Formula & Symmetry & Case & Method & Formation energy with Fermi level at valence band top (charge +1) [eV] & Formation energy with Fermi level at valence band top (charge 0) [eV] & Formation energy with Fermi level at valence band top (charge -1) [eV] \\
\hline
BaIn$_2$Se$_4$ & Fddd, no. 70 & indium-on-barium antisite (InBa), Wyckoff site 8a, (x, y, z) = (0.12, 0.12, 0.12), atomic chemical potentials minimizing the defect formation energy & r2SCAN+rVV10 with HSE06 band edges & -0.02 & 1.01 & 2.32 \\